compound & symmetry & method & result \\
\hline
Ca2HgSb & Fm-3m, No. 225 & PBEsol & cell volume 430.9 Å³; number of formula units Z 4 \\
Nb4CN & Cmmm, No. 65 & r2SCAN+D3(BJ)-ATM & volume of the conventional unit cell (12 atoms) 166.4 Å³ \\
Al7P6Sb & Cm, No. 8 & r²SCAN & unit-cell volume (28 atoms) 604.2 Å³ \\
Gd3Na2InS6 & C2/m, No. 12 & PBEsol & volume of the unit cell 568.3 Å³; number of atoms in the cell 24; volume per atom 23.68 Å³ \\